Computed values

Within r2SCAN, Sc2As (I4/mmm) is found to have a magnetic moment of 1.03 μB/formula unit.

Na2Ti2As2O (I4/mmm) was studied in r2SCAN+rVV10 (remark: in its own antiferromagnetic order), where its magnetic moment equals 0.00 μB/formula unit.

Within r2SCAN+U, SrCd₂CoF₈ (P2/m, monoclinic) is found to have a net magnetic moment of 0.00 μB/formula unit.

Within r2SCAN+rVV10, Y₂Al₂I (P6₃/mmc, hexagonal) is found to have a net magnetic moment of 0.00 μB per formula unit.

chromium monoantimonide (Cmcm, orthorhombic) was studied in MS2 (remark: another spin order may be lower), where its magnetic moment equals 2.82 μB per formula unit.

Within PBE, L10 NiFe (P4/mmm) is found to have a total magnetic moment per formula unit of 3.23 μB.

Within r2SCAN, PrIr₄Hg₂B₂ (P6/mmm, hexagonal) (remark: 4f moments left out) is found to have a magnetic moment per formula unit of 0.00 μB.

Within r2SCAN, Na₃SiHS₃ (R3m, rhombohedral) is found to have a total magnetic moment of 0.00 μB per formula unit.